[r2SCAN] K2Li2CdF6 in C2/m, #12: splitting of the top two valence bands = 0.06 eV